Formula; Symmetry; Case; Theory; Remark; Formation enthalpy [eV atom⁻¹]
GaCdPS; R3m; -; r²SCAN+rVV10; -; -0.61
SnLi2Te3; Cc; -; r2SCAN; -; -0.70
ordered Rb0.5K1.5NaSb; P3m1; -; r²SCAN-L; -; -0.55
Al5Ga2As2Sb5; R3m; -; PBEsol; -; -0.18
Ru2Co3Al5; P4/mmm; -; LDA; doubtful: it includes the strain energy of another functional's geometry; -0.65
Nb2W5C7; P-6m2; -; r2SCAN; -; -0.24
Pa9AcO20; P-1; -; r2SCAN; -; -3.86
FeCrSiGe; P4/nmm; 1/1 SL; MACE-MPA-0 (machine-learned potential); -; -0.01
Nb2TiMgBa4O12; R-3m; -; r2SCAN; -; -3.26
HfCa6S8; Fm-3m; -; r2SCAN; -; -2.34
SrSiAs2O8; C2/m; -; r2SCAN; -; -2.14
PbAs2O6; P6_3/mcm; -; r2SCAN; -; -1.39
TaCrAl; Amm2; -; r2SCAN; -; -0.17
Al4N3P; P3m1; -; r2SCAN; -; -1.18
HfAu2BaSe3S; P1; -; AM05; doubtful: it includes the strain energy of another functional's geometry; -0.97
RuNi2Sc8; C2/m; -; r2SCAN; -; -0.33